DFT results

Rb2LiCrH6 in P-3m1 | WC (remark: another spin order may be lower) | magnetic moment per formula unit: 3.0 μB
Au3RhKC6N6 in P312, No. 149 | DFT (PBEsol) (remark: another spin order may be lower) | net magnetic moment: 0.81 μB per formula unit
GaZnSc4 in P-6m2, No. 187 | r2SCAN meta-GGA | magnetic moment per formula unit: 0.00 μB
SrCo2Nb2O9 in Cmc21 | r2SCAN meta-GGA | total magnetic moment: 0.00 μB/formula unit
PbGd in P4/mmm, No. 123 | r2SCAN meta-GGA | total spin moment: 0.00 μB per formula unit
Pb2TeCl2 in Pnma | r2SCAN+rVV10 | total spin moment: 0.00 μB per formula unit
TaSmN2 in Pnma, No. 62 | r2SCAN meta-GGA (remark: 4f moments left out) | net moment per formula unit: 0.00 μB
tapiolite Ta2FeO6 | r2SCAN+U | net moment: 0.00 μB/formula unit
KGdSe2O8 in P-3m1, No. 164 | r2SCAN meta-GGA | total magnetic moment per formula unit: 7.00 μB
antifluorite Mg2Ge | r2SCAN+rVV10 | net magnetic moment: 0.00 μB per formula unit
Ca8Ga12O27 in Cmm2, No. 35 | HSE06 hybrid DFT | total magnetic moment: 0.00 μB per formula unit
Ti5Sn in P-3m1 | DFT-LDA | total magnetic moment per formula unit: 0.00 μB
Na4NiPtO4 in Pmmm | r2SCAN meta-GGA | net moment: 0.00 μB/formula unit
YPSe3 in P21 | r2SCAN+rVV10 | total spin moment: 0.00 μB per formula unit
Mn7Sb10O18Cl8 in P-1 | r2SCAN+U+rVV10 | magnetic moment: 0.00 μB/formula unit
FeGa2P3O12 in Cmcm, No. 63 | r2SCAN+U | total magnetic moment per formula unit: 0.00 μB
SnSrNaSe in F-43m, No. 216 | r2SCAN meta-GGA | magnetic moment per formula unit: 0.00 μB
pyrite-type RuO2 | r2SCAN meta-GGA | total spin moment per formula unit: 0.00 μB
AuPdMn2 in Fm-3m, No. 225 | DFT-LDA (remark: not the ground state) | total magnetic moment: 8.15 μB/formula unit
SnGaNi in Pnma, No. 62 | r2SCAN meta-GGA | total magnetic moment: 0.00 μB per formula unit
Sc2SbTe in R-3m, No. 166 | r2SCAN meta-GGA | total magnetic moment per formula unit: 0.00 μB
BeBa3Li3B23 in P4mm, No. 99 | r2SCAN meta-GGA | net magnetic moment: 0.00 μB per formula unit
NbZr2ScN4 in P63/mmc, No. 194 | r2SCAN meta-GGA | total magnetization per formula unit: 0.00 μ_B
Al2Pt7Y in I4/mmm, No. 139 | r2SCAN+rVV10 | total spin moment: 0.00 μB per formula unit